Simulation summary

Q: What does r²SCAN give for a dilute Ba-for-vanadium substitution in trigonal V6C5 (remark: with a chemical potential of -1.21 eV for the replaced atom)?
A: The enthalpy of solution from the pure element is 7.49 eV.

Q: What does r2SCAN with HSE06 band edges give for an O-for-P substitution in MgSiP2 (space group Pna2_1, No. 33) (Wyckoff position 4a (0.05, 0.61, 0.36))?
A: The E_ZPL (electron capture, initial charge +1) is 1.40 eV, the E_rel (e⁻ capture at q = +1) is 0.49 eV, the ⟨ħω⟩ (e⁻ capture, initial q = +1) is 25 meV, the classical activation energy for non-radiative electron capture by a centre of charge +1 is 0.43 eV, the PL peak position for radiative electron capture by the +1 charge state is 0.91 eV and the emission FWHM at 300 K for electron capture in charge state +1 is 0.39 eV.

Q: What does r²SCAN give for YCuSi (space group I4_1md, No. 109)?
A: The dip position in the reflection spectrum is 440 nm and the R_min at the reflectivity dip is 24 %.

Task: estimate the SevenNet-0 (machine-learned potential) result for CaCuO2 (space group P4/mmm, No. 123) (uniaxial [100] strain of +2%).
Answer: lowest Γ-point phonon frequency excluding acoustic modes (imaginary reported as negative) 107.6 cm-1